Simulation summary

## SrPd2Sb (Pna2_1, No. 33)
r2SCAN results
density of states at the Fermi level: 0.25 per eV per atom

## WTeO6 (P21/c)
r2SCAN+rVV10 results
hole polaron level depth (ε_pol − E_VBM): 1.68 eV
energy gain upon hole self-trapping: 0.56 eV